DFT results

Ta2W4Ga5B3 (space group C2) by DFT-PBEsol -> density of electronic states g(E) within roughly 0.4 eV on either side of the Fermi level 0.470 states/eV per atom
CdAuO2 (space group P-1, no. 2) by DFT (r2SCAN) -> V_zz(Cd) -10.1 ×10²¹ V/m², cadmium electric field gradient (EFG) asymmetry parameter 0.80
Ba3MnO5 (space group I4/mcm, no. 140) by r2SCAN+U -> electron effective mass m_n* (density of states) 33 m_e, N_c at room temperature 4.7e+21 cm^-3, energy separation to the next conduction band of the same spin 0.00 eV, hole effective mass 2.8 m_e, hole DOS effective mass 3.3 m_e, N_V (300 K) 1.5e+20 cm^-3
InGa2N3 (space group Cmc21, no. 36) by hybrid DFT (HSE06) -> calculated energy band gap 2.02 eV
4H-SiC (000-1)–EuSi2 interface by r2SCAN with HSE06 band edges (remark: this method failed its lab check) -> φ_Bn 2.05 eV, φ_Bp 1.08 eV
rhombohedral AgTaO3 (space group R3c, no. 161), single point on the r2SCAN geometry by r2SCANh -> calculated smallest direct band-gap energy E_g,dir 3.27 eV
UFeAl2 (space group Cmcm, no. 63) by DFT (r2SCAN) -> largest atom-resolved magnetic moment 1.32 Bohr magnetons, net magnetization 0.32 T, magnitude of the spin polarisation P at the Fermi energy 49 %, ferromagnetic stabilization energy relative to the lowest competing magnetic order 36 meV per magnetic atom
Co6Cu (space group C2/m), (001) surface, 7.3 Å film by PBEsol+DMFT -> maximum PM-phase persistent d-shell moment 1.247 Bohr magnetons, maximum equal-time d-shell moment 1.752 Bohr magnetons, quasiparticle mass enhancement factor m*/m_b 3.092
Cu3ZnO4 (space group P-4m2, no. 115) by DFT (r2SCAN) -> largest atom-resolved magnetic moment 0.61 Bohr magnetons, net magnetization 0.00 T, ferromagnetic stabilization energy relative to the lowest competing magnetic order -39 meV per magnetic atom
Ge7Si (space group P-4m2), neutral Si interstitial, 32-atom cell, Si-rich by PET-OMAD-S (machine-learned potential) -> E_f 3.27 eV
Cd4ZnSe5 (space group R3m) by r2SCAN's bands fitted to HSE06's (with spin-orbit coupling) -> SOC-included HSE06 gap of the input bands 1.41 eV
chalcopyrite TlAgSe2 (space group I-42d) by r2SCAN+rVV10 -> heat of formation -0.21 eV/atom